First-principles data

Formula & Space group & Case & Theory & Mean surface energy [J/m²] & Mean tensile surface stress averaged over directions [N/m] \\
\hline
CoPd5 & Cmmm & (001) surface, ending in CoPd2 over 3 Pd and, on the other side, ending in 3 Pd over CoPd2 & r²SCAN & 1.77 & 2.0 \\
Mn2CoSn3 & Cmmm & (001) surface, ending in 2 Sn over Mn2CoSn and, on the other side, ending in Mn2CoSn over 2 Sn & r²SCAN & 0.86 & 1.8 \\
Ba$_{2}$BiSb$_{2}$ (101) & Immm & Bi termination above Ba and, on the other side, Ba termination above 2 Sb & r2SCAN+rVV10 & 0.55 & 0.3 \\
CoNi$_{3}$Si$_{8}$ (110) & Pm$\bar{3}$m & Ni$_{2}$Si$_{4}$ termination above CoNiSi$_{4}$ and, on the other side, CoNiSi$_{4}$ termination above Ni$_{2}$Si$_{4}$ & r²SCAN & 1.51 & 3.7 \\